Computed values

At the r2SCAN+rVV10 level, Rb3Mg2SnBr9 (P-3m1) shows a hull distance of 44 meV atom⁻¹, a cohesive energy (E_coh) of 3.16 eV per atom, a density of 3.90 g/cm^3 and a ΔHf (incl. SOC) of -1.628 eV per atom.

According to r2SCAN, La2NpPuN6 (P2_1/c) has a hull distance of 13 meV atom⁻¹, a cohesive energy (E_coh) of 5.85 eV per atom, a density of 9.31 g/cm^3 and a ΔHf (incl. SOC) of -1.494 eV per atom.

According to r2SCAN, RbPb2IO6 (P2_1/c) has a hull distance of 10 meV atom⁻¹, a cohesive energy (E_coh) of 3.51 eV per atom, a density of 7.15 g/cm^3 and a ΔHf (incl. SOC) of -0.975 eV per atom.

According to r2SCAN, BaTeO3 (P2_1) has a hull distance of 21 meV atom⁻¹, a cohesive energy (E_coh) of 4.64 eV per atom, a density of 4.43 g/cm^3 and a ΔHf (incl. SOC) of -2.066 eV per atom.

At the r2SCAN+U level, K2LiPuCl5 (Cmc2_1) shows a hull distance of 13 meV atom⁻¹ and a density of 3.37 g/cm^3.

According to r2SCAN+rVV10, C4H10CdN6OS2 (P2/c) has a hull distance of 152 meV atom⁻¹, a cohesive energy (E_coh) of 4.13 eV per atom and a density of 2.07 g/cm^3.

According to r2SCAN+rVV10, Cs3LaEr2Se6 (C2/m) (remark: 4f levels left out) has a hull distance of 8 meV atom⁻¹ and a density of 5.70 g/cm^3.

At the r2SCAN+U level, Ba4CoTa10O30 (Imm2) shows a hull distance of 12 meV atom⁻¹, a density of 7.96 g/cm^3 and a ΔHf (incl. SOC) of -3.253 eV per atom.

According to r2SCAN, Cs4BaP6O18 (P31c) has a hull distance of 0.0 meV atom⁻¹, a cohesive energy (E_coh) of 5.17 eV per atom and a density of 3.58 g/cm^3.

According to r2SCAN, CuB2S4O16 (P-1) has a hull distance of 0.0 meV atom⁻¹, a cohesive energy (E_coh) of 4.71 eV per atom and a density of 2.84 g/cm^3.

At the r2SCAN+rVV10 level, Cs4LaU3Se8 (R-3m) shows a hull distance of 0.0 meV atom⁻¹, a cohesive energy (E_coh) of 4.68 eV per atom, a density of 6.07 g/cm^3 and a ΔHf (incl. SOC) of -1.722 eV per atom.

At the r2SCAN level, ZnZrF6 (R-3) shows a hull distance of 15 meV atom⁻¹, a cohesive energy (E_coh) of 5.04 eV per atom and a density of 3.83 g/cm^3.

At the r2SCAN+rVV10 level, Sr4GeTeBr2 (P2/m) shows a hull distance of 36 meV atom⁻¹, a cohesive energy (E_coh) of 3.81 eV per atom, a density of 4.23 g/cm^3 and a ΔHf (incl. SOC) of -1.639 eV per atom.

At the r2SCAN level, CaLaGa3S7 (P2_1) shows a hull distance of 13 meV atom⁻¹, a cohesive energy (E_coh) of 4.40 eV per atom and a density of 3.54 g/cm^3.

According to r2SCAN+U, Ni2PtF8 (C2/m) has a hull distance of 67 meV atom⁻¹, a density of 5.95 g/cm^3 and a ΔHf (incl. SOC) of -1.926 eV per atom.

According to r2SCAN+rVV10, Li4InBr5 (P3m1) has a hull distance of 57 meV atom⁻¹, a cohesive energy (E_coh) of 3.13 eV per atom and a density of 3.29 g/cm^3.

At the r2SCAN+rVV10 level, SrMgSnSe4 (Fdd2) shows a hull distance of 4 meV atom⁻¹, a cohesive energy (E_coh) of 3.86 eV per atom, a density of 4.53 g/cm^3 and a ΔHf (incl. SOC) of -1.287 eV per atom. When SrMgSnSe4 (orthorhombic) is measured, the density is 4.554 g/cm³ (calculated from X-ray cell).

At the r2SCAN level, TlZnScF6 (Imma) shows a hull distance of 27 meV atom⁻¹, a cohesive energy (E_coh) of 4.61 eV per atom, a density of 4.72 g/cm^3 and a ΔHf (incl. SOC) of -3.157 eV per atom.

At the r2SCAN+U+rVV10 level, NaTl2VBr6 (R-3) shows a hull distance of 18 meV atom⁻¹, a density of 5.40 g/cm^3 and a ΔHf (incl. SOC) of -1.111 eV per atom.

At the r2SCAN+rVV10 level, Cs2P2Se6 (Immm) shows a hull distance of 0.0 meV atom⁻¹, a cohesive energy (E_coh) of 3.16 eV per atom and a density of 4.13 g/cm^3.

At the r2SCAN+rVV10 level, C12H11Cl2HgNOS (P-1) shows a hull distance of 269 meV atom⁻¹, a cohesive energy (E_coh) of 4.67 eV per atom, a density of 2.41 g/cm^3 and a ΔHf (incl. SOC) of -0.105 eV per atom.

According to r2SCAN, β-LaSc3(BO3)4 has a hull distance of 110 meV atom⁻¹, a cohesive energy (E_coh) of 6.93 eV per atom and a density of 3.80 g/cm^3. Measurements on LaSc3(BO3)4 (monoclinic, C2/c) find a density of 3.8 g/cm³ (single crystal, undoped).

At the r2SCAN+U level, Ac3Al2TiO9 (C2/m) shows a hull distance of 7 meV atom⁻¹, a density of 8.54 g/cm^3 and a ΔHf (incl. SOC) of -3.634 eV per atom.

At the r2SCAN+rVV10 level, Tl2NpO2Cl4 (C2/m) shows a hull distance of 3 meV atom⁻¹, a cohesive energy (E_coh) of 4.22 eV per atom, a density of 6.19 g/cm^3 and a ΔHf (incl. SOC) of -1.902 eV per atom.

At the r2SCAN+rVV10 level, BaGeSe3 (C2/m) shows a hull distance of 46 meV atom⁻¹, a cohesive energy (E_coh) of 4.05 eV per atom and a density of 5.07 g/cm^3. In experiments on BaGeSe3 (Pnnm), the density is 4.93 g/cm³ (single crystal, X-ray density, X-ray diffraction).

According to r2SCAN+rVV10, Zn3AsICl2 (Pm) has a hull distance of 15 meV atom⁻¹, a cohesive energy (E_coh) of 2.56 eV per atom, a density of 4.19 g/cm^3 and a ΔHf (incl. SOC) of -0.811 eV per atom.

At the r2SCAN+U+rVV10 level, RbLiMnI4 (I-4) shows a hull distance of 57 meV atom⁻¹, a density of 3.79 g/cm^3 and a ΔHf (incl. SOC) of -1.176 eV per atom.

At the r2SCAN+rVV10 level, ordered TlMg0.5Cd0.5Br3 (R-3) shows a hull distance of 53 meV atom⁻¹, a cohesive energy (E_coh) of 2.85 eV per atom, a density of 5.71 g/cm^3 and a ΔHf (incl. SOC) of -1.135 eV per atom.

At the r2SCAN+U+rVV10 level, NaWBr6 (C2/c) shows a hull distance of 25 meV atom⁻¹ and a density of 4.74 g/cm^3.

At the r2SCAN+rVV10 level, C5H12ClN (P21/c) shows a hull distance of 145 meV atom⁻¹, a cohesive energy (E_coh) of 4.04 eV per atom and a density of 1.22 g/cm^3.

At the r2SCAN level, MgTaNbO6 (P2_12_12) shows a hull distance of 0.0 meV atom⁻¹, a cohesive energy (E_coh) of 6.75 eV per atom, a density of 6.41 g/cm^3 and a ΔHf (incl. SOC) of -3.065 eV per atom.

At the r2SCAN+rVV10 level, C4H12N4O7Zn (P-1) shows a hull distance of 434 meV atom⁻¹, a cohesive energy (E_coh) of 3.99 eV per atom and a density of 2.08 g/cm^3.